Calculated properties

| Compound | Symmetry | Functional | Result | observed |
|---|---|---|---|---|
| Al2Ni3Sc | P6/mmm | r2SCAN | E_hull 76 meV atom⁻¹; cohesive energy (E_coh) 4.76 eV per atom; DOS at the Fermi level 0.45 per eV per atom; unenhanced Sommerfeld coefficient γ 6.30 mJ/(mol K²); calculated density 5.51 g/cm3 | - |
| dichromium phosphide (Cr2P) | P-62m | r2SCAN | E_hull 0.0 meV atom⁻¹; cohesive energy (E_coh) 3.86 eV per atom; DOS at the Fermi level 0.59 per eV per atom; unenhanced Sommerfeld coefficient γ 4.14 mJ/(mol K²); calculated density 5.66 g/cm3 | - |
| CrN | I41md | r2SCAN | E_hull 360 meV atom⁻¹; cohesive energy (E_coh) 4.64 eV per atom; DOS at the Fermi level 0.23 per eV per atom; unenhanced Sommerfeld coefficient γ 1.08 mJ/(mol K²); calculated density 6.64 g/cm3 | CrN (Fm-3m): density = 6.18 g/cm³ (X-ray); CrN (NaCl type, Fm-3m): cohesive energy = 5.14 eV per atom |
| Si11Y8 | Imm2 | r2SCAN | E_hull 4 meV atom⁻¹; cohesive energy (E_coh) 5.22 eV per atom; DOS at the Fermi level 0.38 per eV per atom; unenhanced Sommerfeld coefficient γ 17.1 mJ/(mol K²); calculated density 4.35 g/cm3 | - |
| ScIrPtZn | Pmmm | r2SCAN | E_hull 0.0 meV atom⁻¹; cohesive energy (E_coh) 5.47 eV per atom; DOS at the Fermi level 0.18 per eV per atom; unenhanced Sommerfeld coefficient γ 1.72 mJ/(mol K²); calculated density 13.58 g/cm3; formation energy per atom including spin-orbit coupling -0.873 eV per atom | - |
| Co2Mg | P63/mmc | r2SCAN | E_hull 18 meV atom⁻¹; cohesive energy (E_coh) 3.70 eV per atom; DOS at the Fermi level 0.61 per eV per atom; unenhanced Sommerfeld coefficient γ 4.29 mJ/(mol K²); calculated density 5.96 g/cm3 | - |
| As4Ba10O3 | I4/mmm | r2SCAN+rVV10 | E_hull 61 meV atom⁻¹; cohesive energy (E_coh) 4.29 eV per atom; DOS at the Fermi level 0.45 per eV per atom; unenhanced Sommerfeld coefficient γ 17.9 mJ/(mol K²); calculated density 5.51 g/cm3 | - |
| AgCa2Sr8 | Immm | r2SCAN | E_hull 54 meV atom⁻¹; cohesive energy (E_coh) 1.95 eV per atom; DOS at the Fermi level 0.72 per eV per atom; unenhanced Sommerfeld coefficient γ 18.6 mJ/(mol K²); calculated density 2.72 g/cm3 | - |
| SbScY | P4/nmm | r2SCAN | E_hull 0.0 meV atom⁻¹; cohesive energy (E_coh) 4.58 eV per atom; DOS at the Fermi level 0.63 per eV per atom; unenhanced Sommerfeld coefficient γ 4.47 mJ/(mol K²); calculated density 5.50 g/cm3; formation energy per atom including spin-orbit coupling -1.011 eV per atom | - |
| NiMo6Te8 | P1 | r2SCAN | E_hull 0.0 meV atom⁻¹; cohesive energy (E_coh) 4.06 eV per atom; DOS at the Fermi level 0.23 per eV per atom; unenhanced Sommerfeld coefficient γ 8.2 mJ/(mol K²); calculated density 7.42 g/cm3; formation energy per atom including spin-orbit coupling -0.279 eV per atom | - |
| La5SSe5 | C2/m | r2SCAN+rVV10 | E_hull 45 meV atom⁻¹; cohesive energy (E_coh) 5.73 eV per atom; DOS at the Fermi level 0.38 per eV per atom; unenhanced Sommerfeld coefficient γ 9.8 mJ/(mol K²); calculated density 5.68 g/cm3 | - |
| Ga2Ru3Zr2 | C2/m | r2SCAN | E_hull 85 meV atom⁻¹; cohesive energy (E_coh) 5.70 eV per atom; DOS at the Fermi level 0.55 per eV per atom; unenhanced Sommerfeld coefficient γ 9.10 mJ/(mol K²); calculated density 9.07 g/cm3 | - |